Simulation summary

HSE06 with spin–orbit coupling run on MgSe1−xTex (x = 0.25)–AlSb heterointerface on a (110) InAs substrate (remark: this method failed a lab check: barrier for electrons) finished: conduction band offset of AlSb with respect to MgSe0.75Te0.25 = 0.317 eV
a dielectric-dependent hybrid with spin–orbit coupling run on Ba0.5Sr0.5Zr0.5Hf0.5O3/LaScO3 on LaScO3(001) (remark: this method failed a lab check: barrier for electrons) finished: conduction band offset of LaScO3 with respect to Ba0.5Sr0.5Zr0.5Hf0.5O3 = 0.851 eV